NbIrGa in P-62m by r2SCAN → reflectivity at 450 nm 57 %, reflectivity at 550 nm 56 %, reflectivity at 633 nm 55 %, reflectivity at 650 nm 55 %
LaRh6P4 in P-6m2 by r2SCAN → reflectivity at 450 nm 53 %, reflectivity at 550 nm 49 %, reflectivity at 633 nm 49 %, reflectivity at 650 nm 48 %
Mo2Pd3Pt4 in C2/m by r2SCAN → reflectivity at 450 nm 71 %, reflectivity at 550 nm 70 %, reflectivity at 633 nm 64 %, reflectivity at 650 nm 64 %
Hf2ZrSi2 in P4/mbm by r2SCAN → reflectivity at 450 nm 44 %, reflectivity at 550 nm 48 %, reflectivity at 633 nm 51 %, reflectivity at 650 nm 51 %
La2Pd2Pt5Sb in P4/mbm by r2SCAN → reflectivity at 450 nm 50 %, reflectivity at 550 nm 57 %, reflectivity at 633 nm 57 %, reflectivity at 650 nm 57 %
Co2ZnAl in P4/mmm by r2SCAN → reflectivity at 450 nm 48 %, reflectivity at 550 nm 55 %, reflectivity at 633 nm 55 %, reflectivity at 650 nm 55 %
ZrNiGa2 in Cmcm by r2SCAN → reflectivity at 450 nm 46 %, reflectivity at 550 nm 50 %, reflectivity at 633 nm 51 %, reflectivity at 650 nm 53 %
TiPd14Cu in P4/mmm by r2SCAN → reflectivity at 450 nm 64 %, reflectivity at 550 nm 69 %, reflectivity at 633 nm 70 %, reflectivity at 650 nm 70 %
Sc2Ni2Cu in C2/c by r2SCAN → reflectivity at 450 nm 55 %, reflectivity at 550 nm 54 %, reflectivity at 633 nm 56 %, reflectivity at 650 nm 56 %
Y3In2Al2 in C2/m by r2SCAN → reflectivity at 450 nm 45 %, reflectivity at 550 nm 48 %, reflectivity at 633 nm 51 %, reflectivity at 650 nm 51 %
Rh4Pd5Ge4 in I4/m by r2SCAN → reflectivity at 450 nm 50 %, reflectivity at 550 nm 53 %, reflectivity at 633 nm 54 %, reflectivity at 650 nm 54 %
4H-niobium diselenide in P-6m2 by r²SCAN+rVV10 → reflectivity at 450 nm 40 %, reflectivity at 550 nm 35 %, reflectivity at 633 nm 32 %, reflectivity at 650 nm 32 %
YbGa5 in I4/mmm by r2SCAN → reflectivity at 450 nm 61 %, reflectivity at 550 nm 61 %, reflectivity at 633 nm 60 %, reflectivity at 650 nm 61 %
Y4Ni4Ga in C2/m by r2SCAN → reflectivity at 450 nm 54 %, reflectivity at 550 nm 55 %, reflectivity at 633 nm 57 %, reflectivity at 650 nm 57 %
VMnNi6 in P4/mmm by r2SCAN → reflectivity at 450 nm 69 %, reflectivity at 550 nm 68 %, reflectivity at 633 nm 69 %, reflectivity at 650 nm 68 %
YCu2AgP2 in P-3m1 by r2SCAN → reflectivity at 450 nm 39 %, reflectivity at 550 nm 42 %, reflectivity at 633 nm 50 %, reflectivity at 650 nm 50 %
Dy2Ni3B6 in Cmmm by r2SCAN → reflectivity at 450 nm 47 %, reflectivity at 550 nm 51 %, reflectivity at 633 nm 58 %, reflectivity at 650 nm 59 %
MoCo2Zn in P4/mmm by r2SCAN → reflectivity at 450 nm 55 %, reflectivity at 550 nm 57 %, reflectivity at 633 nm 58 %, reflectivity at 650 nm 57 %
PdCu2Ag in Cmmm by r2SCAN → reflectivity at 450 nm 57 %, reflectivity at 550 nm 64 %, reflectivity at 633 nm 68 %, reflectivity at 650 nm 68 %
Mn2AlSi in I4/mmm by r2SCAN → reflectivity at 450 nm 49 %, reflectivity at 550 nm 50 %, reflectivity at 633 nm 52 %, reflectivity at 650 nm 53 %
Cu2AuAl in P4/mmm by r2SCAN → reflectivity at 450 nm 59 %, reflectivity at 550 nm 52 %, reflectivity at 633 nm 60 %, reflectivity at 650 nm 64 %
Sc4AsP3 in Cmmm by r2SCAN → reflectivity at 450 nm 39 %, reflectivity at 550 nm 41 %, reflectivity at 633 nm 42 %, reflectivity at 650 nm 42 %
TaNiCu in P-6m2 by r2SCAN → reflectivity at 450 nm 59 %, reflectivity at 550 nm 59 %, reflectivity at 633 nm 56 %, reflectivity at 650 nm 56 %
Cu2TiGa in Fm-3m by r2SCAN → reflectivity at 450 nm 36 %, reflectivity at 550 nm 37 %, reflectivity at 633 nm 42 %, reflectivity at 650 nm 44 %